formula & space group & case & functional & remark & result \\
\hline
(10-11)-oriented Sn$_5$Te$_6$ surface & #166 & top layer half a plane of Sn, then Te, Te, Sn, Te and Sn & r2SCAN+rVV10 & - & work function 4.53 eV \\
SrPt$_3$Zn$_2$ & #191 & - & DFT (r2SCAN) & - & absorption cross section per unit volume of a small sphere in water from 400 to 700 nm 18 μm²/μm³; absorption cross section per unit volume of a small sphere in water from 700 to 1350 nm 5.2 μm²/μm³ \\
a-Si$_{20.1}$La$_{11.5}$Al$_{4.3}$O$_{64}$ & - & - & r2SCAN+rVV10 & a learned potential made the glass & density (d) 3.952 g/cm3; tensile modulus 77.6 GPa; average cation coordination number 5.07; mean bond length 2.054 Å; ΔE$_f$ -3.29 eV atom⁻¹ \\
tavorite iron fluorosulfate & #15 & - & r2SCAN+U and HSE06 & - & frequency ω of the strongest infrared-active mode 1104 cm-1; band strength A of the most intense IR absorption 1905 km/mol; combined IR intensity of all vibrational modes 6760 km/mol; highest LO frequency of the IR-active modes 1266 cm-1 \\
LaRh$_2$(100) (Fd-3m) on top of AlGa$_3$N$_4$(010) (Cm) [wurtzite (11-20)] & - & - & r2SCAN+rVV10 & this method failed a lab check: work of separation & work of separation per unit area 2.47 J/m2 \\
Hf$_2$ZrIr$_6$Pt$_3$ & #12 & biaxially strained by -0.75% in the (001) plane & MS-B86bl & - & V/N 15.1 A^3/atom \\
RbKSn$_2$Sb$_2$ & #156 & - & r2SCAN+rVV10 & - & electron effective mass 0.20 m_0 \\
lutetium oxyhydride (LuHO) & #216 & - & DFT (r2SCAN) & - & number of electrons in occupied 5d states per Lu atom 1.4; occupied Lu 5d band center relative to the valence band maximum -3.12 eV; number of electrons in occupied 4f states per Lu atom 14; occupied Lu 4f band center relative to the valence band maximum -2.51 eV; number of electrons in occupied 2p states per O atom 4.9; occupied O 2p band center relative to the valence band maximum -2.95 eV \\
Li$_2$RaGeSe$_4$ & #121 & biaxially strained by +1.6% in the (001) plane & hybrid DFT (HSE06) & without LO-TO splitting & ω$_{max}$(Γ) 286 cm-1 \\
La$_4$Sb$_3$O$_4$ & #38 & - & DFT (r2SCAN) & - & DOS at E$_F$ with SOC 0.13 per eV per atom \\
P63/mmc MoS2(0001) on Pnma Zr3N4(100) & - & - & r2SCAN+rVV10 with HSE06 band edges & - & valence band discontinuity ΔE$_v$ (positive if higher in MoS$_2$) -0.33 eV; conduction band discontinuity ΔE$_c$ (positive if higher in MoS$_2$) -0.84 eV \\
C$_{15}$H$_{17}$N$_3$O & #2 & - & r2SCAN+rVV10 & - & average Bader charge of C 0.25 e; average Bader charge of H 0.08 e; average Bader charge of O -1.23 e; average Bader charge of N -1.29 e \\
O8 Pb1 Pu1 V2 & C2/m & - & r2SCAN+U & - & E$_{form}$ -2.51 eV atom⁻¹ \\
BaCuGe2 & R-3m & - & PET-OMat-S (machine-learned potential) & - & V/N 23.6 A^3/atom \\
SrCrReO6 & P312 & - & r2SCAN+U & - & energy above hull (E$_{hull}$) 43 meV/atom; theoretical density 5.77 g/cm3; formation energy per atom including spin-orbit coupling -2.395 eV atom⁻¹ \\
Pd2InSi & P21/c & - & DFT (r2SCAN) & - & number of electrons in occupied 3p states per Si atom 2.7; Si 3p-band center vs. E$_F$ (occupied states) -4.05 eV \\
C12H15ClN2OS & P-1 & - & r2SCAN+rVV10 & - & slope of E$_g$ versus pressure -109 meV/GPa; theoretical dE_g/d ln V 1.21 eV; theoretical a$_V$ (lowest direct gap) 1.28 eV; K 11.1 GPa \\
Heusler ScPd2Sn & Fm-3m & (100) surface, ending in ScSn over 2 Pd & DFT (r2SCAN) & - & work function 3.69 eV \\
RaAc$_2$PdO$_5$ & #127 & - & DFT (r2SCAN) & - & theoretical E$_g$^dir 2.76 eV; theoretical energy gap including spin-orbit interaction 2.71 eV \\
Li$_3$OsH$_7$ & #8 & - & DFT (r2SCAN) & has imaginary modes & lowest phonon frequency ω$_{min}$ (imaginary shown as negative) -160 cm-1; phonon cutoff frequency 2183 cm-1; maximum ω$_{LO}$(Γ) 2183 cm-1 \\
BaIn$_2$Al$_4$Se$_8$ & #89 & - & r2SCAN+rVV10 & - & V/N 26.7 A^3/atom \\
CuGa$_2$AsTe$_2$ & #119 & Mg$_{\mathrm{Ga}}$ & hybrid DFT (HSE06) & - & (0/-) thermodynamic transition level above the valence band edge 0.03 eV; (0/-) thermodynamic transition level below the conduction band edge 0.91 eV \\
La$_3$Pt$_{13}$B$_2$ & #191 & - & DFT (r2SCAN) & - & absorption cross section per unit volume of a small sphere in water from 400 to 700 nm 14 μm²/μm³; absorption cross section per unit volume of a small sphere in water from 700 to 1350 nm 3.5 μm²/μm³ \\
Pb5SSe2Te2 & C2/m & (010) surface, 4.4 Å film & DFT-PBEsol & - & E$_{surf}$ 0.26 J/m2 \\